First-principles data

hexagonal Sm₂IrB₃ (10-12) [P6/mmm, No. 191] by r2SCAN => E_vac − EF 3.52 eV